Simulation summary

Crystal	Space group	Method	Result
RbBaYSe3	C2/m, monoclinic	DFT-r2SCAN	conventional cell volume 781.4 Å³; number of formula units Z 4
rutile GeO2	P42/mnm	r2SCAN+D3(BJ)	conventional cell volume (6 atoms) 55.70 Å³; volume per atom 9.283 Å³
lanthanum tritelluride	Pm-3m, cubic	DFT-PBE	conventional cell volume 121.0 Å³; number of formula units Z 1; volume per atom 30.25 Å³
anatase iridium dioxide	I4_1/amd, tetragonal	DFT-r2SCAN	volume of the conventional unit cell (12 atoms) 144.6 Å³
TaAlSi	Fdd2, orthorhombic	SOGGA	volume of the unit cell 363.2 Å³; number of formula units Z 8
ScRe	Pm-3m	DFT-r2SCAN	volume of the conventional unit cell (Z = 1) 34.02 Å³; volume per atom 17.01 Å³
LaInHgS3	Cmcm, orthorhombic	DFT-r2SCAN	unit cell volume 681.0 Å³; number of atoms in the cell 24
Hf4Ni4BiSb3	Fmm2, orthorhombic	r2SCAN+rVV10	unit cell volume (48 atoms) 1004 Å³
GaAlBNAs2	Cm, monoclinic	DFT-r2SCAN	volume of the conventional unit cell 380.0 Å³; number of formula units Z 4; volume per atom 15.84 Å³
rutile stannic oxide	-	DFT-PBEsol	unit cell volume 73.06 Å³; number of atoms in the cell 6
Hg3S2Se	I-4m2	PET-OMat-S (machine-learned potential)	unit cell volume (12 atoms) 338.7 Å³
half-Heusler MgNiSb	-	DFT (LDA)	volume of the conventional unit cell 210.3 Å³; number of formula units Z 4